DFT results

LiMnO2 in P21/c
functional: r2SCAN+U
volume of the conventional unit cell: 73.28 Å³
number of formula units Z: 2